r2SCAN+rVV10 with HSE06 band edges run on TeO2/HfS2 heterobilayer finished: conduction band offset ΔE_c (positive if lower in the bottom layer) = 1.91 eV
r2SCAN+rVV10 with HSE06 band edges run on MoSeS/PbI2 heterobilayer finished: conduction band offset ΔE_c (positive if lower in the bottom layer) = -0.0996 eV
r2SCAN+rVV10 with HSE06 band edges run on MoTe2/MoSSe heterobilayer finished: conduction band offset ΔE_c (positive if lower in the bottom layer) = -0.0649 eV
r2SCAN+rVV10 with HSE06 band edges run on Mg(OH)2 on SbI3 finished: conduction band offset ΔE_c (positive if lower in the bottom layer) = 3.02 eV